Simulation summary

At the r2SCAN level, CuNiO2 (P21/m) shows a density of 6.74 g/cm³, an energy above competing phases of 50 meV/atom and a cohesive energy of 4.48 eV/atom.
According to vdW-DF2, (C2H3N)2(Br2) (C2/m) has a density of 1.94 g/cm³.
At the r2SCAN level, MoPt2Zn (P4/mmm) shows a density of 15.60 g/cm³, an energy above competing phases of 25 meV/atom, a cohesive energy of 5.08 eV/atom and a states at Fermi level of 0.49 per eV per atom.
According to r²SCAN+U+rVV10, KMn2O3(OH) (P21/m) has a density of 4.05 g/cm³ and an energy above competing phases of 45 meV/atom.
At the r²SCAN+rVV10 level, VIrSi (F-43m) shows a density of 9.72 g/cm³ and a cohesive energy of 6.49 eV/atom.
At the r²SCAN+U level, MgFeF6 (C2/m) shows a density of 3.29 g/cm³.
At the r²SCAN+U level, Ti2O3 (C2/c) shows a density of 4.40 g/cm³. When Ti2O3 (α-Al2O3 type, R-3c) is measured, the density is 4.578 g/cm³ (300 K, X-ray density).
According to r2SCAN, Nd2ZnGa (Amm2) has a density of 6.83 g/cm³.
At the PBE level, ScCrHfO5 (Cc) shows a density of 6.45 g/cm³ and a cohesive energy of 6.73 eV/atom.
According to r2SCAN, Li4Al3Ge3O12I (P-43n) has a density of 3.23 g/cm³, an energy above competing phases of -6 meV/atom and a cohesive energy of 5.20 eV/atom.
At the r²SCAN+rVV10 level, Ca3SnTe4 (I4/mmm) shows a density of 4.85 g/cm³, an energy above competing phases of 13 meV/atom and a cohesive energy of 4.02 eV/atom.
According to r²SCAN+rVV10, MoSeS (P3m1) has a density of 5.94 g/cm³, an energy above competing phases of 44 meV/atom, a cohesive energy of 4.74 eV/atom and a states at Fermi level of 0.05 per eV per atom.
At the r²SCAN+rVV10 level, Cs2InGaF6 (Fm-3m) shows a density of 5.07 g/cm³, an energy above competing phases of 34 meV/atom and a cohesive energy of 4.10 eV/atom.
According to r2SCAN, Rb2OTe (P31m) has a density of 4.08 g/cm³, an energy above competing phases of -11 meV/atom and a cohesive energy of 3.08 eV/atom.
At the r2SCAN level, Cu3GaTiSe4 (P-43m) shows a density of 5.06 g/cm³, an energy above competing phases of 172 meV/atom and a cohesive energy of 3.77 eV/atom.
At the PBEsol level, Ba2PtGa (R3m) shows a density of 6.13 g/cm³ and a states at Fermi level of 1.02 per eV per atom.
At the r2SCAN level, LuRuB2 (Pnma) shows a density of 10.37 g/cm³, a cohesive energy of 6.43 eV/atom and a states at Fermi level of 0.575 per eV per atom.
At the PBE level, NbMnCo2As2 (I-42d) shows a density of 7.63 g/cm³, an energy above competing phases of 40 meV/atom, a cohesive energy of 4.82 eV/atom and a states at Fermi level of 0.42 per eV per atom.
According to PBE, V2Ir7 (Cmmm) has a density of 18.89 g/cm³, an energy above competing phases of 17 meV/atom, a cohesive energy of 7.34 eV/atom and a states at Fermi level of 0.59 per eV per atom.
According to PBE, HfCo3B2 (P6/mmm) has a density of 10.18 g/cm³, an energy above competing phases of 15 meV/atom, a cohesive energy of 6.24 eV/atom and a states at Fermi level of 0.43 per eV per atom.
According to r2SCAN, Li2CuO2 (P-1) has a density of 3.90 g/cm³ and a cohesive energy of 4.00 eV/atom. As measured, Li2CuO2 (Immm) has a density of 3.68 g/cm³ (single crystal, X-ray diffraction).
According to r²SCAN+rVV10, GaAlSb2 (P-4m2) has a density of 4.90 g/cm³, an energy above competing phases of 4 meV/atom and a cohesive energy of 3.31 eV/atom.
At the r²SCAN+U level, orthoferrite EuFeO3 shows a density of 7.31 g/cm³. When it is measured, the density is 7.34 g/cm³ (orthorhombic).
At the PBEsol level, TaMo3 (Cmmm) shows a density of 12.29 g/cm³, a mean distance to the nearest neighbour of 2.703 Å, a lattice constant a of 3.159 Å, a lattice constant b of 4.506 Å, a lattice constant c of 8.902 Å and a mean distance from the Mo site to its 8 nearest neighbours of 2.733 Å.
At the r²SCAN+rVV10 level, NiSb3 (Im-3) shows a density of 7.36 g/cm³, an energy above competing phases of 22 meV/atom, a cohesive energy of 3.46 eV/atom and a states at Fermi level of 0.63 per eV per atom.
According to r²SCAN+rVV10, SrNb2WSe6 (P-6) has a density of 6.43 g/cm³, an energy above competing phases of 9 meV/atom and a cohesive energy of 5.18 eV/atom.
According to r²SCAN+rVV10, Pa2VO6 (P42/mnm) has a density of 8.00 g/cm³, an energy above competing phases of 41 meV/atom and a cohesive energy of 7.46 eV/atom.
According to r²SCAN+rVV10, La2O3Te (Cc) has a density of 6.48 g/cm³ and a cohesive energy of 6.34 eV/atom.
According to PBE, TiNiZn (P63/mmc) has a density of 7.02 g/cm³, an energy above competing phases of 20 meV/atom, a cohesive energy of 4.03 eV/atom and a states at Fermi level of 0.69 per eV per atom.
According to PBEsol, TiS (Cmcm) has a density of 4.654 g/cm³, a mean distance to the nearest neighbour of 2.448 Å, a lattice constant a of 3.204 Å, a lattice constant b of 5.556 Å, a lattice constant c of 6.408 Å and a mean distance from S to its 6 nearest neighbours of 2.448 Å. When TiS (P63/mmc) is measured, the density is 4.57 g/cm³ (x-ray).
At the r2SCAN level, TlAgF6 (P4212) shows a density of 6.57 g/cm³, an energy above competing phases of 29 meV/atom and a cohesive energy of 2.83 eV/atom.
At the PBEsol level, Ba2TiOF6 (Cc) shows a density of 4.99 g/cm³.